Task: estimate the rVV10 result for Bi₂Y₂Te₃S₃ (Pm).
Answer: volume of the unit cell 308.7 Å³, number of formula units Z 1 and volume per atom 30.87 Å³

Q: What does non-SCC DFTB (tight binding) give for CSi₂ (P3̄m1) (remark: doubtful: it relaxed to a cell whose proportions differ from the given one's by over 8%)?
A: The volume of the unit cell (Z = 2) is 92.08 Å³.

Q: What does SevenNet-l3i5 (machine-learned potential) give for Mo (Im-3m)?
A: The volume of the unit cell (2 atoms) is 31.90 Å³.

Q: What does r²SCAN give for MoPtNi₆ (Fmmm)?
A: The volume of the unit cell is 373.4 Å³ and the number of formula units Z is 4.

Q: What does r²SCAN give for Zr8SnSi7 (P-1)?
A: The volume of the unit cell is 586.9 Å³ and the number of atoms in the cell is 32.

Q: What does r²SCAN give for Ca₃ScTiO₆ (R3̄c)?
A: The volume of the unit cell (hexagonal axes, 66 atoms) is 809.8 Å³.

Task: estimate the r²SCAN result for Mn₇Co (Im3̄m).
Answer: volume of the unit cell 222.7 Å³ and number of atoms in the cell 16

Task: estimate the r²SCAN result for La2BiS (R-3m).
Answer: volume of the unit cell (hexagonal axes) 371.3 Å³ and number of formula units Z 3

Q: What does HSE give for GeSe (P6₃/mmc)?
A: The volume of the unit cell (4 atoms) is 90.17 Å³.

Q: What does HSE give for SrRhSn (P4/nmm)?
A: The volume of the unit cell is 154.6 Å³ and the number of atoms in the cell is 6.

Task: estimate the r²SCAN result for BaAu2Al (P63/mmc).
Answer: volume of the unit cell 206.0 Å³ and number of atoms in the cell 8

Task: estimate the r2SCAN+U result for Ca₂Fe(BO₃)₂ (C2/m).
Answer: volume of the unit cell 232.8 Å³ and number of atoms in the cell 22

Q: What does r²SCAN give for Nd₂(O₂)₃ (P6/m)?
A: The volume of the unit cell is 128.2 Å³, the number of formula units Z is 1 and the volume per atom is 16.03 Å³.

Task: estimate the r²SCAN result for Nb₃IrPd₂ (P4/mmm).
Answer: volume of the unit cell (Z = 1) 96.18 Å³

Q: What does r2SCAN+rVV10 give for RbZn₂Cl₅ (P31m)?
A: The volume of the unit cell is 207.8 Å³ and the number of atoms in the cell is 8.

Q: What does r²SCAN give for Tl₂CrF₆ (P3̄m1)?
A: The volume of the unit cell is 138.6 Å³, the number of atoms in the cell is 9 and the volume per atom is 15.41 Å³.

Q: What does r²SCAN give for InAgZr2O6 (I-42m)?
A: The volume of the unit cell is 258.5 Å³ and the number of atoms in the cell is 20.

Task: estimate the r²SCAN result for BaAu₂Sn (R3̄m).
Answer: volume of the unit cell (hexagonal axes) 335.0 Å³ and number of formula units Z 3

Task: estimate the CHGNet 0.3.0 (machine-learned potential) result for RuAlO₄ (P2₁/c).
Answer: volume of the unit cell 121.4 Å³ and number of atoms in the cell 12

Task: estimate the r²SCAN result for TlHf₂S₄ (P2₁/m).
Answer: volume of the unit cell (14 atoms) 357.1 Å³

Task: estimate the r²SCAN result for Pb₃WO₆ (Pc).
Answer: volume of the unit cell 325.8 Å³ and number of formula units Z 2

Q: What does GGA-PBEsol give for Ni₄Sn₃Bi (Cm)?
A: The volume of the unit cell (16 atoms) is 275.4 Å³.

Task: estimate the GGA-PBEsol result for YCuTl₅ (P4/mmm).
Answer: volume of the unit cell (Z = 1) 170.8 Å³

Task: estimate the r²SCAN result for TiRhAl₂ (P4/mmm).
Answer: volume of the unit cell (Z = 1) 58.88 Å³

Task: estimate the r²SCAN result for SmOF (Pnma).
Answer: volume of the unit cell (Z = 4) 159.7 Å³

Task: estimate the OFR2 result for CeOs₄P₁₂ (Im3̄).
Answer: volume of the unit cell 527.0 Å³ and number of formula units Z 2

Q: What does MACE-MPA-0 (machine-learned potential) give for GaN (P6̄m2)?
A: The volume of the unit cell is 20.30 Å³ and the number of formula units Z is 1.

Task: estimate the PBE+D3 result for face-centered tetragonal In.
Answer: volume of the unit cell 52.06 Å³ and number of atoms in the cell 2

Q: What does HSE give for ScHf2As (Cmcm)?
A: The volume of the unit cell is 329.7 Å³ and the number of atoms in the cell is 16.

Task: estimate the r2SCAN+rVV10 result for Zr₂CoCuSn₂ (P3m1).
Answer: volume of the unit cell (Z = 1) 110.8 Å³

Q: What does HSE give for RbCdYBr₃Cl₃ (P1)?
A: The volume of the unit cell (9 atoms) is 324.2 Å³.

Q: What does r²SCAN give for Fe5Sn (P-3m1)?
A: The volume of the unit cell is 79.58 Å³, the number of atoms in the cell is 6 and the volume per atom is 13.26 Å³.